When orthorhombic CoZrAs in Pnma is calculated with r²SCAN, the electronic density of states at the Fermi level N(E$_F$) is 0.19 per eV per atom.
When η-carbide Fe$_6$W$_6$C is calculated with r²SCAN, the electronic density of states at the Fermi level N(E$_F$) is 0.59 per eV per atom.